Computed values

Within r2SCAN meta-GGA, intermetallic MgScCuPt (P4mm, #99) is found to have a resistivity from phonons at 300 K (in the basal plane) of 14.92 μΩ cm, a resistivity from phonons at 300 K (along c) of 14.06 μΩ cm, an electron-phonon coupling constant λ of 0.425 and an electrons' mean free path at 300 K of 7.001 nm. the scandium zirconium aluminum nitride Sc2ZrAlN (P4/mmm, #123) was studied in r2SCAN meta-GGA, where its resistivity from phonons at 300 K (in the basal plane) equals 27.32 μΩ cm, its resistivity from phonons at 300 K (along c) equals 23.25 μΩ cm, its electron-phonon coupling constant λ equals 0.296 and its electrons' mean free path at 300 K equals 6.473 nm. Mo2Si (I4/mmm) was studied in DFT (PBEsol), where its resistivity from phonons at 300 K (in the basal plane) equals 31.76 μΩ cm, its resistivity from phonons at 300 K (along c) equals 33.23 μΩ cm, its electron-phonon coupling constant λ equals 0.736 and its electrons' mean free path at 300 K equals 3.485 nm.